tetragonal TiNbN₂ [P4/mmm]
functional: PBE
unit cell volume (4 atoms): 40.97 Å³

cubic Ba₂GaBiO₆ [Fm3̄m]
functional: B1WC
unit cell volume: 538.4 Å³
number of formula units Z: 4

triclinic LiMn₂FeF₈ [P1̄]
functional: r2SCAN+U
unit cell volume (Z = 1): 133.3 Å³

tetragonal BaLa₂ZnO₅ [I4/mcm]
functional: r2SCAN
unit cell volume (36 atoms): 552.6 Å³

monoclinic Y₃Ni₃Ga₈ [Cm]
functional: r2SCAN
unit cell volume (28 atoms): 481.0 Å³
volume per atom: 17.18 Å³

marcasite-type RuP₂
functional: PBEsol
unit cell volume (6 atoms): 85.69 Å³

SrCaS2O8 [R-3]
functional: r2SCAN+D4
unit cell volume (hexagonal axes): 456.5 Å³
number of atoms in the cell: 36
volume per atom: 12.68 Å³

tetragonal Mg₃WPd₁₂ [P4/mmm]
functional: SevenNet-l3i5 (machine-learned potential)
unit cell volume (Z = 1): 249.2 Å³
volume per atom: 15.57 Å³

monoclinic Tl₃SeBr [C2/m]
functional: r2SCAN+rVV10
unit cell volume: 653.6 Å³
number of formula units Z: 4
volume per atom: 32.68 Å³

trigonal CsGaBiH [P3m1]
functional: SevenNet-l3i5 (machine-learned potential)
unit cell volume (4 atoms): 130.8 Å³
volume per atom: 32.70 Å³

monoclinic Y₂Rh₂Ge [C2/c]
functional: r2SCAN
unit cell volume (Z = 4): 396.6 Å³
volume per atom: 19.83 Å³

AgCuSb [F-43m]
functional: LDA
unit cell volume: 219.9 Å³
number of formula units Z: 4

cubic AlN [Fm3̄m]
functional: r2SCAN
unit cell volume (Z = 4): 65.68 Å³

hexagonal Ta₆AlGaP [P6̄]
functional: MACE-MPA-0 (machine-learned potential)
unit cell volume: 147.1 Å³
number of formula units Z: 1

trigonal Ga₅SbSe₂Te₇ [P3m1]
functional: r2SCAN+D3(BJ)
unit cell volume (15 atoms): 400.3 Å³

monoclinic BaTmFe₄O₇ [C2]
functional: r2SCAN+U
unit cell volume: 352.6 Å³
number of formula units Z: 2
volume per atom: 13.56 Å³